According to r2SCAN, ZnFr4P2 in R-3m has a mean atomic volume of 45.4 Å3/atom.

At the PBEsol level, Pt7Ru8ReVSc15 in R3m shows a mean atomic volume of 16.2 Å3/atom.

At the r2SCAN+rVV10 level, ordered ScBr0.5Cl1.5 in C2/m shows a mean atomic volume of 23.7 Å3/atom.

At the r2SCAN level, Cu8ZnIn2 in Immm shows a mean atomic volume of 13.8 Å3/atom.